[BLYP+U] Be₃HgS₃Se (space group P3m1, #156): calculated minimum direct band gap = 0.960 eV
[r²SCAN] W₂Si (space group Fddd, #70): imaginary part of the dielectric constant at a wavelength of 633 nm = 23
[LDA] Mg₂PbSe₄ (space group I4̄2m, #121) (remark: doubtful: the gap is so narrow that the bands may be inverted): average electron effective mass = 0.06 m₀
[r²SCAN] K₃SiS₃ (space group C2/m, #12): crystal density = 2.08 g/cm³, decomposition energy (negative if stable) = -11 meV/atom, cohesion energy = 3.64 eV per atom
[r²SCAN] Sc2Ir2Ga3 (space group C2/m): real permittivity ε′ at 633 nm = 2.3, imaginary part of the dielectric constant at a wavelength of 633 nm = 15
[r²SCAN] LiIrCl₆ (space group C2, #5): antiferromagnetic-to-paramagnetic transition temperature = 148 K, MFA critical temperature T_c = 198 K, Θ_CW = 124 K, energy width of the spin-wave spectrum = 80 meV, highest magnon speed = 16 km/s, min. magnon speed = 9.0 km/s
[GGA-PBEsol] Ta₃NbSn₂O₁₂ (space group P1, #1): formation energy per atom = -2.5 eV per atom
[r²SCAN] Ba₂Pt₄InGa₃ (space group P4̄m2, #115): density of states at the Fermi level with spin-orbit coupling = 0.48 per eV per atom
[r2SCAN+rVV10] KSr₂PuBr₈ (space group P2/m, #10): total magnetic moment per atom = 0.4 μ_B/atom
[r2SCAN with HSE06 band edges] AgScSe₂ (space group P3̄m1, #164), Sr substituting for Ag, growth conditions most conducive to defect formation: formation energy in the +1 charge state with the Fermi level at the valence band maximum = 0.39 eV, formation energy in the 0 charge state with the Fermi level at the valence band maximum = 1.90 eV
[GGA-PBEsol] NbW₅ (space group P3̄m1, #164): basal-plane ρλ = 8.525 10⁻¹⁶ Ω m², ρ_0λ along c = 8.600 10⁻¹⁶ Ω m², Poisson's ratio (Voigt–Reuss–Hill average) = 0.294, v_L (polycrystal) = 5.274 km/s, transverse elastic wave velocity in the polycrystal = 2.847 km/s, Debye temperature from elastic constants = 375.9 K
[r²SCAN] NaCl-type YbS, (1 1 0) surface, outermost layer a half-occupied layer of YbS, subsurface YbS: change in distance of the outermost Yb atoms from the slab midplane on relaxation = -0.18 angstrom, change in distance of the outermost S atoms from the slab midplane on relaxation = 0.01 angstrom
[HSE06] Ag₂HgSiS₄ (space group Pmn2₁, #31), F substituting for S, position 2a, x/a = 0, y/b = 0.39, z/c = 0.87: transition level ε(+/-) measured from the VBM = 1.25 eV, transition level ε(+/-) measured down from the CBM = 0.41 eV
[r2SCAN+rVV10] Cs₃PdCl₆ (space group P2₁/c, #14): hull distance = 82 meV/atom, cohesion energy = 3.14 eV per atom, crystal density = 3.51 g/cm³
[r²SCAN] SrRuO4F (space group C2/m): electron density-of-states effective mass = 8.1 m₀, effective density of states in the conduction band at room temperature = 5.8e+20 per cm³, ΔE to next CB (same spin) = 0.00 eV, m_dh* = 28 m₀, effective density of states in the valence band at room temperature = 3.8e+21 per cm³, energy offset ΔE to the next same-spin valence band = 0.00 eV
[r2SCAN with HSE06 band edges] 2H delafossite CuAlO₂, antisite Cu on the Al sublattice (remark: further charges may be stable): transition level ε(-/2-) measured from the VBM = 2.95 eV, transition level ε(-/2-) measured down from the CBM = 0.54 eV